DFT results

r²SCAN predicts that CaZn2GaSi (I-4m2) has a unit-cell volume (Z = 2) of 182.3 Å³.
PET-MAD-S 1.6 (machine-learned potential) predicts that InGa5Al2P8 (Cm) has a unit-cell volume of 671.5 Å³ and a number of atoms in the cell of 32.
HSE06 gives Na2MnSnS4 (I-4) a unit-cell volume of 415.4 Å³ and a number of atoms in the cell of 16.
PET-OMAD-S (machine-learned potential) gives Rb3Nb2S11 (C2/c) a unit-cell volume (Z = 8) of 3518 Å³.
CHGNet 0.3.0 (machine-learned potential) predicts that Mg2Cd4ZnHgTe8 (Imm2) has a unit-cell volume of 1119 Å³ and a number of atoms in the cell of 32.
r²SCAN gives HfTi5Al3 (P-6m2) a unit-cell volume of 306.2 Å³ and a number of atoms in the cell of 18.
MACE-MPA-0 (machine-learned potential) predicts that In2CuSn (Fm-3m) has a unit-cell volume (Z = 4) of 377.2 Å³.
SCAN predicts that CsRbAgBi (P21/m) has a unit-cell volume (8 atoms) of 332.2 Å³ and a volume per atom of 41.53 Å³.
r2SCAN+rVV10 gives NaSbTeSe (Pm) a unit-cell volume of 118.8 Å³ and a number of atoms in the cell of 4.
SCAN predicts that VRu2Zn (P4/mmm) has a unit-cell volume (Z = 1) of 52.43 Å³.
r2SCAN+rVV10 predicts that La5PdSe4 (I4/mmm) has a unit-cell volume of 563.4 Å³ and a number of atoms in the cell of 20.
r²SCAN gives Ta2CSi (Pmc21) a unit-cell volume of 112.1 Å³ and a number of atoms in the cell of 8.
r²SCAN predicts that BaCa2O3 (Immm) has a unit-cell volume (Z = 2) of 196.0 Å³.
r²SCAN predicts that CsTaB2O6 (Pmn21) has a unit-cell volume of 292.4 Å³ and a number of formula units Z of 2.
PET-OMat-S (machine-learned potential) predicts that CSi7 (P-43m) has a unit-cell volume of 140.2 Å³ and a number of atoms in the cell of 8.
MACE-MPA-0+D3(BJ) (machine-learned potential) gives HgTiO2Cl2 (Pmm2) a unit-cell volume (Z = 1) of 112.6 Å³.